compound; space group; theory; result
Zr5Zn4Si4; I4/m; r²SCAN; "average QTAIM atomic volume of Zr 15.7 Å3; average QTAIM atomic volume of Zn 14.8 Å3; average QTAIM atomic volume of Si 20.8 Å3"
C36H30Cl6Te3; R-3, #148; r²SCAN+rVV10; "average QTAIM atomic volume of C 11.7 Å3; average QTAIM atomic volume of H 6.6 Å3; average QTAIM atomic volume of Te 22.5 Å3; average QTAIM atomic volume of Cl 33.3 Å3"
GaZnPdRh; F-43m, #216; r²SCAN; "average QTAIM atomic volume of Rh 16.7 Å3; average QTAIM atomic volume of Pd 16.1 Å3; average QTAIM atomic volume of Zn 10.6 Å3; average QTAIM atomic volume of Ga 11.4 Å3"
ZnCuPtNi; F-43m, #216; r²SCAN; "average QTAIM atomic volume of Ni 11.4 Å3; average QTAIM atomic volume of Pt 18.2 Å3; average QTAIM atomic volume of Cu 10.5 Å3; average QTAIM atomic volume of Zn 10.2 Å3"